Simulation summary

Within r2SCAN, Zr3SiO8 (I-42m, #121) is found to have a r²SCAN adhesion energy per unit area on silver (001) of 0.45 J m⁻².
tristrontium aluminate (I4/mmm, #139) was studied in r2SCAN, where its r²SCAN adhesion energy per unit area on silver (001) equals 0.30 J m⁻², its interfacial energy with Ag(001) (r2SCAN) equals 1.40 J m⁻² and its ratio of work of adhesion to work of cohesion for the interface with Ag(001) (DFT-r2SCAN) equals 0.15.